| formula | space group | method | conventional cell volume (14 atoms) [Å³] |
|---|---|---|---|
| VHf$_{3}$CN$_{2}$ | I4mm | r²SCAN | 178.3 |
| Ga$_{2}$In$_{2}$Ba$_{3}$ | C2/m | r²SCAN | 493.8 |